Calculated properties

Rb₃(OH)₃·2H₂O (Pm) by r²SCAN+rVV10 => Debye mean of the sound speeds 1.89 km/s, highest sound speed in any direction 4.14 km/s, lowest sound speed in any direction 1.05 km/s, acoustic impedance of a polycrystal 10.6 MRayl, least lattice thermal conductivity at 300 K by Cahill's model 0.68 W/(m K)